DFT results

Crystal & Symmetry & System & Method & Remark & Surface energy per unit area [J/m2] \\
\hline
Zr$_{8}$Re(20$\bar{1}$) & C2/m & - & DFT (r2SCAN) & - & 1.65 \\
Ba2GaN2 & I4/mmm & (110) surface & r²SCAN+rVV10 & perhaps lowered by a distortion & 0.51 \\